Simulation summary

1. CaRuIrB2 (I-4m2): r²SCAN E_above_hull 38 meV atom⁻¹, cohesion energy 6.14 eV atom⁻¹, D(E<sub>F</sub>) 0.29 per eV per atom, band-structure Sommerfeld coefficient γ<sub>band</sub> 3.45 mJ/(mol K²), ρ 7.65 g/cm3, heat of formation with spin-orbit effects included -0.554 eV atom⁻¹
2. Y<sub>5</sub>Te<sub>5</sub>Se<sub>2</sub> (C2/m, monoclinic): r²SCAN+rVV10 E_above_hull 33 meV atom⁻¹, cohesion energy 5.10 eV atom⁻¹, D(E<sub>F</sub>) 0.16 per eV per atom, band-structure Sommerfeld coefficient γ<sub>band</sub> 4.6 mJ/(mol K²), ρ 5.74 g/cm3, heat of formation with spin-orbit effects included -1.791 eV atom⁻¹
3. Sc<sub>3</sub>CoSb<sub>2</sub> (Pnma, orthorhombic): r²SCAN E_above_hull 55 meV atom⁻¹, cohesion energy 4.46 eV atom⁻¹, D(E<sub>F</sub>) 0.45 per eV per atom, band-structure Sommerfeld coefficient γ<sub>band</sub> 6.36 mJ/(mol K²), ρ 5.69 g/cm3, heat of formation with spin-orbit effects included -0.804 eV atom⁻¹
4. Y<sub>2</sub>MgNi<sub>4</sub>Ge<sub>3</sub> (P-4m2, tetragonal): r²SCAN E_above_hull 38 meV atom⁻¹, cohesion energy 4.64 eV atom⁻¹, D(E<sub>F</sub>) 0.56 per eV per atom, band-structure Sommerfeld coefficient γ<sub>band</sub> 13.3 mJ/(mol K²), ρ 6.73 g/cm3
5. V<sub>3</sub>Ir<sub>7</sub> (C2/m, monoclinic): r²SCAN E_above_hull 48 meV atom⁻¹, cohesion energy 6.90 eV atom⁻¹, D(E<sub>F</sub>) 0.68 per eV per atom, band-structure Sommerfeld coefficient γ<sub>band</sub> 16.1 mJ/(mol K²), ρ 18 g/cm3, heat of formation with spin-orbit effects included -0.515 eV atom⁻¹
6. La<sub>6</sub>CuZn<sub>5</sub> (Immm, orthorhombic): r²SCAN E_above_hull 12 meV atom⁻¹, cohesion energy 3.19 eV atom⁻¹, D(E<sub>F</sub>) 0.92 per eV per atom, band-structure Sommerfeld coefficient γ<sub>band</sub> 26.2 mJ/(mol K²), ρ 6.49 g/cm3
7. Hf<sub>4</sub>InSn (Cmmm, orthorhombic): r²SCAN E_above_hull 44 meV atom⁻¹, cohesion energy 5.45 eV atom⁻¹, D(E<sub>F</sub>) 0.40 per eV per atom, band-structure Sommerfeld coefficient γ<sub>band</sub> 5.64 mJ/(mol K²), ρ 12.07 g/cm3, heat of formation with spin-orbit effects included -0.267 eV atom⁻¹
8. Mg3Ag2Au (P4/mmm): r²SCAN E_above_hull 9 meV atom⁻¹, cohesion energy 2.73 eV atom⁻¹, D(E<sub>F</sub>) 0.27 per eV per atom, band-structure Sommerfeld coefficient γ<sub>band</sub> 3.84 mJ/(mol K²), ρ 7.53 g/cm3, heat of formation with spin-orbit effects included -0.354 eV atom⁻¹
9. Y<sub>2</sub>Mg<sub>3</sub>Zn<sub>2</sub> (C2/m, monoclinic): r²SCAN E_above_hull 57 meV atom⁻¹, cohesion energy 2.55 eV atom⁻¹, D(E<sub>F</sub>) 0.74 per eV per atom, band-structure Sommerfeld coefficient γ<sub>band</sub> 12.18 mJ/(mol K²), ρ 3.92 g/cm3
10. La2Pd4GaAs3 (P-4m2): r²SCAN E_above_hull 59 meV atom⁻¹, cohesion energy 4.58 eV atom⁻¹, D(E<sub>F</sub>) 0.42 per eV per atom, band-structure Sommerfeld coefficient γ<sub>band</sub> 9.8 mJ/(mol K²), ρ 8.49 g/cm3
11. Ta<sub>3</sub>Ir<sub>4</sub>Ga (Pmmm, orthorhombic): r²SCAN E_above_hull 70 meV atom⁻¹, cohesion energy 7.49 eV atom⁻¹, D(E<sub>F</sub>) 0.60 per eV per atom, band-structure Sommerfeld coefficient γ<sub>band</sub> 11.28 mJ/(mol K²), ρ 18.54 g/cm3, heat of formation with spin-orbit effects included -0.592 eV atom⁻¹
12. HfZr3C2S2 (P3m1): r²SCAN E_above_hull 0.0 meV atom⁻¹, cohesion energy 7.11 eV atom⁻¹, D(E<sub>F</sub>) 0.17 per eV per atom, band-structure Sommerfeld coefficient γ<sub>band</sub> 3.12 mJ/(mol K²), ρ 7.31 g/cm3, heat of formation with spin-orbit effects included -1.537 eV atom⁻¹